[DFT (LDA)] hexagonal NiCl2 (space group #186), free-standing 2D crystal, 1 layer: net spin moment = 0.67 Bohr magnetons per atom
[DFT-r2SCAN] CrGa2Sb2 (space group Ibam): net spin moment = 0.00 Bohr magnetons per atom
[r²SCAN+U] monoclinic Mn(SO4)(OH) (space group #15): net spin moment = 0.00 Bohr magnetons per atom
[r²SCAN+rVV10] tetragonal SrScSb (space group #129): net spin moment = 0.58 Bohr magnetons per atom
[r²SCAN+rVV10] Zn2MnWS6 (space group C2/m): net spin moment = 0.04 Bohr magnetons per atom
[r²SCAN+rVV10] orthorhombic MgSnO (space group #51): net spin moment = 0.00 Bohr magnetons per atom
[DFT-PBEsol] rhombohedral FeNiF6 (space group #148), at 8 GPa: net spin moment = 0.75 Bohr magnetons per atom
[DFT-r2SCAN] cubic Rb2NaMgF6 (space group #225): net spin moment = 0.10 Bohr magnetons per atom